DFT results

| crystal | symmetry | theory | result |
|---|---|---|---|
| orthorhombic ZnPbO<sub>2</sub> | Pmn2<sub>1</sub>, no. 31 | r2SCAN+rVV10 | average QTAIM charge of Pb 1.23 e; average QTAIM charge of Zn 1.27 e; average QTAIM charge of O -1.25 e |
| tetragonal AuRhCaSi<sub>2</sub> | I-4m2, no. 119 | DFT-r2SCAN | average QTAIM charge of Ca 1.42 e; average QTAIM charge of Rh -0.80 e; average QTAIM charge of Au -1.11 e; average QTAIM charge of Si 0.24 e |
| monoclinic TcMnO<sub>4</sub>F | C2/m, no. 12 | r2SCAN+U | average QTAIM charge of Mn 1.70 e; average QTAIM charge of Tc 2.62 e; average QTAIM charge of O -0.88 e; average QTAIM charge of F -0.79 e |
| tetragonal InCu<sub>3</sub> | I4/mmm, no. 139 | DFT-r2SCAN | average QTAIM charge of Cu -0.12 e; average QTAIM charge of In 0.35 e |
| orthorhombic CaAgNaCl<sub>4</sub> | Imma, no. 74 | r2SCAN+rVV10 | average QTAIM charge of Na 0.88 e; average QTAIM charge of Ag 0.61 e; average QTAIM charge of Ca 1.59 e; average QTAIM charge of Cl -0.77 e |
| rhombohedral Ni<sub>4</sub>RaO<sub>8</sub> | R-3m, no. 166 | r2SCAN+U | average QTAIM charge of Ra 1.74 e; average QTAIM charge of Ni 1.48 e; average QTAIM charge of O -0.96 e |
| orthorhombic CuNi | Cmmm, no. 65 | DFT-r2SCAN | average QTAIM charge of Ni -0.05 e; average QTAIM charge of Cu 0.05 e |
| rhombohedral Al<sub>2</sub>Pd<sub>7</sub>Sr<sub>3</sub> | R-3m, no. 166 | DFT-r2SCAN | average QTAIM charge of Sr 1.34 e; average QTAIM charge of Pd -1.08 e; average QTAIM charge of Al 1.75 e |
| Y2Pt4ZnSi3 | P-4m2 | DFT-r2SCAN | average QTAIM charge of Y 1.84 e; average QTAIM charge of Pt -1.67 e; average QTAIM charge of Zn 0.37 e; average QTAIM charge of Si 0.87 e |
| monoclinic PaPb<sub>2</sub>K<sub>3</sub>Te<sub>6</sub> | C2/m, no. 12 | r2SCAN+rVV10 | average QTAIM charge of K 0.79 e; average QTAIM charge of Pb 0.80 e; average QTAIM charge of Pa 1.94 e; average QTAIM charge of Te -0.99 e |
| hexagonal SnAuHo | P6<sub>3</sub>mc, no. 186 | DFT-r2SCAN | average QTAIM charge of Ho 1.62 e; average QTAIM charge of Au -1.36 e; average QTAIM charge of Sn -0.26 e |
| monoclinic NpCr<sub>2</sub>Li<sub>3</sub>S<sub>6</sub> | C2/m, no. 12 | DFT-r2SCAN | average QTAIM charge of Li 0.90 e; average QTAIM charge of Cr 1.40 e; average QTAIM charge of Np 1.88 e; average QTAIM charge of S -1.23 e |
| rhombohedral InRh<sub>3</sub>Mg<sub>3</sub> | R-3m, no. 166 | DFT-r2SCAN | average QTAIM charge of Mg 1.55 e; average QTAIM charge of Rh -1.65 e; average QTAIM charge of In 0.30 e |
| tetragonal Zn<sub>3</sub>Fe<sub>4</sub> | I4/mmm, no. 139 | DFT-r2SCAN | average QTAIM charge of Fe 0.05 e; average QTAIM charge of Zn -0.07 e |
| L10 iron platinum | - | DFT-r2SCAN | average QTAIM charge of Fe 0.78 e; average QTAIM charge of Pt -0.78 e |
| monoclinic Tl<sub>2</sub>F<sub>3</sub> | C2/m, no. 12 | DFT-r2SCAN | average QTAIM charge of Tl 1.12 e; average QTAIM charge of F -0.75 e |
| monoclinic AlCuNi<sub>3</sub>La | P2/m, no. 10 | DFT-r2SCAN | average QTAIM charge of La 1.41 e; average QTAIM charge of Ni -0.78 e; average QTAIM charge of Cu -0.56 e; average QTAIM charge of Al 1.48 e |
| tetragonal UOS (uranium(IV) oxysulfide) | P4/nmm, no. 129 | DFT-r2SCAN | average QTAIM charge of U 2.40 e; average QTAIM charge of O -1.27 e; average QTAIM charge of S -1.13 e |
| cubic MoNaFr<sub>2</sub>Cl<sub>6</sub> | Fm-3m, no. 225 | r2SCAN+U+rVV10 | average QTAIM charge of Fr 0.88 e; average QTAIM charge of Na 0.89 e; average QTAIM charge of Mo 1.77 e; average QTAIM charge of Cl -0.74 e |
| monoclinic BaInF6 | P2/c | DFT-r2SCAN | average QTAIM charge of Ba 1.77 e; average QTAIM charge of In 2.18 e; average QTAIM charge of F -0.66 e |
| tetragonal Al<sub>2</sub>ZnFe<sub>5</sub> | I4/mmm, no. 139 | DFT-r2SCAN | average QTAIM charge of Fe -0.50 e; average QTAIM charge of Zn -0.09 e; average QTAIM charge of Al 1.30 e |
| Ta3Te4Se2 | C2/m | r2SCAN+rVV10 | average QTAIM charge of Ta 1.34 e; average QTAIM charge of Te -0.58 e; average QTAIM charge of Se -0.86 e |
| monoclinic TiRbICl<sub>4</sub> | C2/m, no. 12 | r2SCAN+rVV10 | average QTAIM charge of Rb 0.87 e; average QTAIM charge of Ti 2.02 e; average QTAIM charge of I -0.57 e; average QTAIM charge of Cl -0.58 e |
| hexagonal AlCu<sub>3</sub>Sc<sub>2</sub> | P6<sub>3</sub>/mmc, no. 194 | DFT-r2SCAN | average QTAIM charge of Sc 1.49 e; average QTAIM charge of Cu -1.18 e; average QTAIM charge of Al 0.57 e |
| LaYPdZn | Amm2 | DFT-r2SCAN | average QTAIM charge of La 1.24 e; average QTAIM charge of Y 1.55 e; average QTAIM charge of Pd -1.69 e; average QTAIM charge of Zn -1.11 e |
| MnCoNi14 | Amm2 | DFT-r2SCAN | average QTAIM charge of Mn 0.65 e; average QTAIM charge of Co 0.09 e; average QTAIM charge of Ni -0.05 e |
| orthorhombic Rh<sub>2</sub>Hf<sub>3</sub>Si<sub>3</sub> | Cmcm, no. 63 | DFT-r2SCAN | average QTAIM charge of Hf 1.53 e; average QTAIM charge of Rh -1.35 e; average QTAIM charge of Si -0.63 e |
| rhombohedral BiLa<sub>2</sub>Te | R-3m, no. 166 | r2SCAN+rVV10 | average QTAIM charge of La 1.53 e; average QTAIM charge of Bi -1.63 e; average QTAIM charge of Te -1.43 e |
| EuCuO2 | R-3m | r2SCAN+U | average QTAIM charge of Eu 2.05 e; average QTAIM charge of Cu 0.54 e; average QTAIM charge of O -1.29 e |
| Sr2CuZn4Ga3 | P-4m2 | DFT-r2SCAN | average QTAIM charge of Sr 1.37 e; average QTAIM charge of Cu -0.34 e; average QTAIM charge of Zn -0.25 e; average QTAIM charge of Ga -0.47 e |
| tetragonal Zn<sub>4</sub>LaSr<sub>3</sub> | P4/mmm, no. 123 | DFT-r2SCAN | average QTAIM charge of Sr 1.23 e; average QTAIM charge of La 1.12 e; average QTAIM charge of Zn -1.20 e |
| trigonal Ga<sub>7</sub>Ag<sub>4</sub>Cu | P-3m1, no. 164 | DFT-r2SCAN | average QTAIM charge of Cu -0.12 e; average QTAIM charge of Ag -0.16 e; average QTAIM charge of Ga 0.11 e |